hexagonal WN (P-6m2), (0001) facet by GGA-PBEsol -> γ_surf 1.19 J m-2
rhombohedral Li2AgIn2 (R-3m), (01-18) facet by r²SCAN -> γ_surf 0.57 J m-2
tetragonal ScTa4Ge3 (I4/mcm), (213) facet by r²SCAN -> γ_surf 1.87 J m-2
orthorhombic Sc5Sn (Cmcm), (130) facet by r²SCAN -> γ_surf 1.23 J m-2